Simulation summary

Cs4CuGe2O7 (P-1, No. 2)
functional: r2SCAN+U
Cs 5p orbital occupancy per atom: 5.9
band center ε_5p − E_VBM of occupied Cs states: -7.51 eV
Cu 3d orbital occupancy per atom: 9.2
band center ε_3d − E_VBM of occupied Cu states: -3.52 eV
Ge 4s orbital occupancy per atom: 0.5
band center ε_4s − E_VBM of occupied Ge states: -6.88 eV

FeIr3Si4Zr2 (P-4m2, No. 115)
functional: DFT-r2SCAN
Zr 4d orbital occupancy per atom: 3.0
centre of gravity of the occupied Zr 4d states with respect to the Fermi energy: -2.38 eV
Fe 3d orbital occupancy per atom: 6.9
centre of gravity of the occupied Fe 3d states with respect to the Fermi energy: -2.07 eV
Ir 5d orbital occupancy per atom: 8.1
centre of gravity of the occupied Ir 5d states with respect to the Fermi energy: -3.73 eV

MgCoSi (P4/nmm)
functional: DFT-r2SCAN
Co 3d orbital occupancy per atom: 8.1
centre of gravity of the occupied Co 3d states with respect to the Fermi energy: -2.25 eV
Si 3p orbital occupancy per atom: 3.6
centre of gravity of the occupied Si 3p states with respect to the Fermi energy: -3.75 eV

ordered Ta0.5Nb0.5Zn (P4/mmm, No. 123)
functional: DFT-r2SCAN
Ta 5d orbital occupancy per atom: 4.4
centre of gravity of the occupied Ta 5d states with respect to the Fermi energy: -2.11 eV
Nb 4d orbital occupancy per atom: 4.8
centre of gravity of the occupied Nb 4d states with respect to the Fermi energy: -2.09 eV
Zn 3d orbital occupancy per atom: 9.9
centre of gravity of the occupied Zn 3d states with respect to the Fermi energy: -7.40 eV

Ga3MgSc5 (P63/mcm, No. 193)
functional: DFT-r2SCAN
Sc 3d orbital occupancy per atom: 1.9
centre of gravity of the occupied Sc 3d states with respect to the Fermi energy: -1.46 eV
Ga 4s orbital occupancy per atom: 1.3
centre of gravity of the occupied Ga 4s states with respect to the Fermi energy: -6.49 eV
Ga 4p orbital occupancy per atom: 2.9
centre of gravity of the occupied Ga 4p states with respect to the Fermi energy: -2.01 eV

In2Li2Mg2NiRh (P-4m2, No. 115)
functional: DFT-r2SCAN
Ni 3d orbital occupancy per atom: 9.0
centre of gravity of the occupied Ni 3d states with respect to the Fermi energy: -1.49 eV
Rh 4d orbital occupancy per atom: 8.7
centre of gravity of the occupied Rh 4d states with respect to the Fermi energy: -2.12 eV
In 5s orbital occupancy per atom: 1.4
centre of gravity of the occupied In 5s states with respect to the Fermi energy: -6.06 eV

GaMg3Zn (C2/m, No. 12)
functional: DFT-r2SCAN
Zn 3d orbital occupancy per atom: 10
centre of gravity of the occupied Zn 3d states with respect to the Fermi energy: -7.66 eV
Ga 4s orbital occupancy per atom: 1.5
centre of gravity of the occupied Ga 4s states with respect to the Fermi energy: -6.48 eV
Ga 4p orbital occupancy per atom: 3.5
centre of gravity of the occupied Ga 4p states with respect to the Fermi energy: -2.80 eV

Heusler Co2GaMn (Fm-3m, No. 225)
functional: DFT-r2SCAN
Ga 4p orbital occupancy per atom: 2.7
centre of gravity of the occupied Ga 4p states with respect to the Fermi energy: -3.68 eV

Ta5Si3B (P63/mcm)
functional: DFT-r2SCAN
Ta 5d orbital occupancy per atom: 4.2
centre of gravity of the occupied Ta 5d states with respect to the Fermi energy: -3.34 eV
Si 3p orbital occupancy per atom: 2.9
centre of gravity of the occupied Si 3p states with respect to the Fermi energy: -4.33 eV
B 2p orbital occupancy per atom: 2.5
centre of gravity of the occupied B 2p states with respect to the Fermi energy: -4.04 eV

Au3BaSb (Cmcm, No. 63)
functional: r2SCAN+rVV10
Ba 5p orbital occupancy per atom: 6.0
centre of gravity of the occupied Ba 5p states with respect to the Fermi energy: -13.67 eV
Au 5d orbital occupancy per atom: 9.8
centre of gravity of the occupied Au 5d states with respect to the Fermi energy: -4.39 eV
Sb 5s orbital occupancy per atom: 1.8
centre of gravity of the occupied Sb 5s states with respect to the Fermi energy: -9.43 eV

Ge3Sb3Y10 (P-62m, No. 189)
functional: DFT-r2SCAN
Y 4d orbital occupancy per atom: 2.1
centre of gravity of the occupied Y 4d states with respect to the Fermi energy: -1.95 eV
Ge 4s orbital occupancy per atom: 1.4
centre of gravity of the occupied Ge 4s states with respect to the Fermi energy: -8.43 eV
Ge 4p orbital occupancy per atom: 3.2
centre of gravity of the occupied Ge 4p states with respect to the Fermi energy: -2.21 eV

Hf2MoNi (P4/mmm)
functional: DFT-r2SCAN
Hf 5d orbital occupancy per atom: 3.0
centre of gravity of the occupied Hf 5d states with respect to the Fermi energy: -2.17 eV
Mo 4d orbital occupancy per atom: 5.5
centre of gravity of the occupied Mo 4d states with respect to the Fermi energy: -1.68 eV
Ni 3d orbital occupancy per atom: 8.8
centre of gravity of the occupied Ni 3d states with respect to the Fermi energy: -2.20 eV

GaZnZr6 (P4/mmm, No. 123)
functional: DFT-r2SCAN
Zr 4d orbital occupancy per atom: 3.2
centre of gravity of the occupied Zr 4d states with respect to the Fermi energy: -1.43 eV
Zn 3d orbital occupancy per atom: 9.9
centre of gravity of the occupied Zn 3d states with respect to the Fermi energy: -6.82 eV
Ga 4s orbital occupancy per atom: 1.2
centre of gravity of the occupied Ga 4s states with respect to the Fermi energy: -6.73 eV

Sc3Zr2In3 (Immm)
functional: DFT-r2SCAN
In 5p orbital occupancy per atom: 2.5
centre of gravity of the occupied In 5p states with respect to the Fermi energy: -2.20 eV

GeMnOS (Pbca, No. 61)
functional: DFT-r2SCAN
O 2p orbital occupancy per atom: 5.0
band center ε_2p − E_VBM of occupied O states: -4.95 eV
S 3p orbital occupancy per atom: 4.8
band center ε_3p − E_VBM of occupied S states: -3.59 eV

IrMgPdY (F-43m, No. 216)
functional: DFT-r2SCAN
Y 4d orbital occupancy per atom: 2.2
centre of gravity of the occupied Y 4d states with respect to the Fermi energy: -2.86 eV
Ir 5d orbital occupancy per atom: 8.4
centre of gravity of the occupied Ir 5d states with respect to the Fermi energy: -2.23 eV
Pd 4d orbital occupancy per atom: 9.4
centre of gravity of the occupied Pd 4d states with respect to the Fermi energy: -3.28 eV

Sr2Zn4In3Ge (P-4m2)
functional: DFT-r2SCAN
Ge 4s orbital occupancy per atom: 1.7
centre of gravity of the occupied Ge 4s states with respect to the Fermi energy: -8.09 eV
Ge 4p orbital occupancy per atom: 3.4
centre of gravity of the occupied Ge 4p states with respect to the Fermi energy: -2.76 eV

BeRbSe3Ti (P21/m, No. 11)
functional: r2SCAN+rVV10
Rb 4p orbital occupancy per atom: 6.0
centre of gravity of the occupied Rb 4p states with respect to the Fermi energy: -12.04 eV
Ti 3d orbital occupancy per atom: 2.7
centre of gravity of the occupied Ti 3d states with respect to the Fermi energy: -2.47 eV
Se 4p orbital occupancy per atom: 4.7
centre of gravity of the occupied Se 4p states with respect to the Fermi energy: -3.46 eV

O24P6V4Zn3 (P-1, No. 2)
functional: r2SCAN+U
O 2p orbital occupancy per atom: 5.1
band center ε_2p − E_VBM of occupied O states: -4.44 eV

KO5SiU (C2/c, No. 15)
functional: r2SCAN+U
Si 3p orbital occupancy per atom: 0.9
band center ε_3p − E_VBM of occupied Si states: -4.43 eV
O 2p orbital occupancy per atom: 4.9
band center ε_2p − E_VBM of occupied O states: -2.90 eV

O6SnTeZn (P321, No. 150)
functional: DFT-r2SCAN
Zn 3d orbital occupancy per atom: 10
band center ε_3d − E_VBM of occupied Zn states: -3.72 eV
Sn 5s orbital occupancy per atom: 0.6
band center ε_5s − E_VBM of occupied Sn states: -6.56 eV
Sn 5p orbital occupancy per atom: 0.9
band center ε_5p − E_VBM of occupied Sn states: -4.00 eV

InO6Y3 (Cmc21, No. 36)
functional: DFT-r2SCAN
Y 4d orbital occupancy per atom: 1.2
band center ε_4d − E_VBM of occupied Y states: -2.09 eV
In 5s orbital occupancy per atom: 0.6
band center ε_5s − E_VBM of occupied In states: -4.60 eV
In 5p orbital occupancy per atom: 0.7
band center ε_5p − E_VBM of occupied In states: -2.61 eV

AcBi2Rb3S6 (C2/m, No. 12)
functional: r2SCAN+rVV10
Ac 5f orbital occupancy per atom: 0.5
band center ε_5f − E_VBM of occupied Ac states: -2.92 eV
S 3p orbital occupancy per atom: 4.9
band center ε_3p − E_VBM of occupied S states: -1.40 eV

La3Si (Cmcm, No. 63)
functional: DFT-r2SCAN
La 5d orbital occupancy per atom: 2.2
centre of gravity of the occupied La 5d states with respect to the Fermi energy: -1.29 eV
La 4f orbital occupancy per atom: 0.1
centre of gravity of the occupied La 4f states with respect to the Fermi energy: -1.01 eV
Si 3p orbital occupancy per atom: 2.9
centre of gravity of the occupied Si 3p states with respect to the Fermi energy: -1.85 eV

BaAu5In2 (Pnma)
functional: DFT-r2SCAN
In 5p orbital occupancy per atom: 2.5
centre of gravity of the occupied In 5p states with respect to the Fermi energy: -3.57 eV

C4Er2Mn (P-1, No. 2)
functional: DFT-r2SCAN
Er 5d orbital occupancy per atom: 1.9
centre of gravity of the occupied Er 5d states with respect to the Fermi energy: -3.97 eV
Mn 3d orbital occupancy per atom: 5.7
centre of gravity of the occupied Mn 3d states with respect to the Fermi energy: -2.48 eV
C 2p orbital occupancy per atom: 3.2
centre of gravity of the occupied C 2p states with respect to the Fermi energy: -4.97 eV

AcS4TiTl (P21/m, No. 11)
functional: r2SCAN+rVV10
Tl 6s orbital occupancy per atom: 1.9
band center ε_6s − E_VBM of occupied Tl states: -3.48 eV
Tl 6p orbital occupancy per atom: 0.8
Ac 6d orbital occupancy per atom: 1.8
Ac 5f orbital occupancy per atom: 0.5
band center ε_5f − E_VBM of occupied Ac states: -2.99 eV

Al2GeY (P4/mmm, No. 123)
functional: DFT-r2SCAN
Ge 4p orbital occupancy per atom: 2.6
centre of gravity of the occupied Ge 4p states with respect to the Fermi energy: -3.34 eV

Ag6Ga3La2 (P-62m, No. 189)
functional: DFT-r2SCAN
La 5d orbital occupancy per atom: 2.2
centre of gravity of the occupied La 5d states with respect to the Fermi energy: -2.14 eV
La 4f orbital occupancy per atom: 0.1
centre of gravity of the occupied La 4f states with respect to the Fermi energy: -1.69 eV
Ag 4d orbital occupancy per atom: 9.8
centre of gravity of the occupied Ag 4d states with respect to the Fermi energy: -5.04 eV

MgSiTeO6 (P-31c)
functional: DFT-r2SCAN
Si 3p orbital occupancy per atom: 0.8
band center ε_3p − E_VBM of occupied Si states: -4.74 eV
Te 5s orbital occupancy per atom: 0.7
band center ε_5s − E_VBM of occupied Te states: -9.54 eV
Te 5p orbital occupancy per atom: 1.3
band center ε_5p − E_VBM of occupied Te states: -5.37 eV

F4InSb (P21/c, No. 14)
functional: r2SCAN+rVV10
In 5s orbital occupancy per atom: 1.8
band center ε_5s − E_VBM of occupied In states: -1.49 eV
In 5p orbital occupancy per atom: 0.6
band center ε_5p − E_VBM of occupied In states: -3.69 eV
Sb 5s orbital occupancy per atom: 1.6
band center ε_5s − E_VBM of occupied Sb states: -6.58 eV

Fe9Ga8Sc2 (R-3m, No. 166)
functional: DFT-r2SCAN
Sc 3d orbital occupancy per atom: 1.9
centre of gravity of the occupied Sc 3d states with respect to the Fermi energy: -1.90 eV
Fe 3d orbital occupancy per atom: 6.8
centre of gravity of the occupied Fe 3d states with respect to the Fermi energy: -2.43 eV
Ga 4s orbital occupancy per atom: 1.2
centre of gravity of the occupied Ga 4s states with respect to the Fermi energy: -6.71 eV